Formula, Space group, Functional, Remark, Result
LiYPtSi, F-43m, vdW-DF-cx, -, unit cell volume (Z = 4) 265.2 Å³
TaNi15Cu4, P4/mmm, r2SCAN, -, unit-cell volume 219.4 Å³; number of atoms in the cell 20; volume per atom 10.97 Å³
NbAsP, C2/m, MACE-MPA-0 (machine-learned potential), -, cell volume (Z = 4) 204.7 Å³
TaTiO4, P-42_1m, PET-OMat-S (machine-learned potential), -, cell volume 137.9 Å³; number of formula units Z 2
CaGeN, P4/nmm, r2SCAN+rVV10, -, unit cell volume 94.14 Å³; number of atoms in the cell 6; volume per atom 15.69 Å³
PSe, Pbcn, r2SCAN+D4, -, volume of the unit cell 1546 Å³; number of formula units Z 32
Ba2LaSbO6, C2/m, PW91, -, cell volume (Z = 2) 335.0 Å³
Ba2CuTe3, P-6, PBE, -, conventional cell volume (6 atoms) 296.0 Å³; volume per atom 49.33 Å³
Na2YAuI6, Fm-3m, revPBE, -, cell volume (40 atoms) 1739 Å³; volume per atom 43.48 Å³
Zr6CoAl2, P-62m, MACE-MPA-0 (machine-learned potential), -, volume of the unit cell 180.2 Å³; number of atoms in the cell 9
LuTc4P2, Cmmm, r2SCAN, -, conventional cell volume 212.9 Å³; number of atoms in the cell 14
B2NAs, R3m, MACE-MPA-0 (machine-learned potential), -, "cell volume V (hexagonal axes, Z = 3) 120.1 Å³"
iron telluride, F-43m, SevenNet-0 (machine-learned potential), not the ground state, unit cell volume (8 atoms) 213.6 Å³
Cu2Mg3O4Cl2, I4/mmm, r2SCAN, -, cell volume V 296.3 Å³; number of formula units Z 2
Mo3SnS7Te, P3m1, SCAN+rVV10, -, cell volume V 239.1 Å³; number of formula units Z 1
vanadyl molybdate, Pnma, r2SCAN, -, unit cell volume (28 atoms) 360.6 Å³